Simulation summary

1. cubic CdIn₂S₄ (space group Fd3̄m), holes: HSE06 + SOC thermopower at 600 K for a doping level of 1e+18 cm⁻³ 788 uV/K, thermopower at 600 K for a doping level of 1e+19 cm⁻³ 590 uV/K, thermopower at 600 K for a doping level of 1e+20 cm⁻³ 391 uV/K, thermopower at 600 K for a doping level of 1e+21 cm⁻³ 194 uV/K
2. tetragonal Nd₂O₅S₂Ti₂ (space group I4/mmm), holes: HSE06 thermopower at 600 K for a doping level of 1e+18 cm⁻³ 629 uV/K, thermopower at 600 K for a doping level of 1e+19 cm⁻³ 431 uV/K, thermopower at 600 K for a doping level of 1e+20 cm⁻³ 235 uV/K, thermopower at 600 K for a doping level of 1e+21 cm⁻³ 94 uV/K
3. triclinic Na₂O₁₀UW₂ (space group P1̄), holes: r²SCAN + SOC thermopower at 600 K for a doping level of 1e+18 cm⁻³ 716 uV/K, thermopower at 600 K for a doping level of 1e+19 cm⁻³ 517 uV/K, thermopower at 600 K for a doping level of 1e+20 cm⁻³ 319 uV/K, thermopower at 600 K for a doping level of 1e+21 cm⁻³ 122 uV/K
4. beta-N₂SZr₂, holes: r²SCAN + SOC (remark: The undoped crystal's own electrons and holes change the coefficient by 10 μV/K or more up to 10¹⁸ per cm³ at 900 K, and the second set's often at heavier doping and lower temperature too. Those values hang on the gap, and on giving electrons and holes the same relaxation time. r2SCAN usually makes a gap too narrow. HSE06 gives these bands a gap of 1.43 eV) thermopower at 600 K for a doping level of 1e+18 cm⁻³ 490 uV/K, thermopower at 600 K for a doping level of 1e+19 cm⁻³ 294 uV/K, thermopower at 600 K for a doping level of 1e+20 cm⁻³ 118 uV/K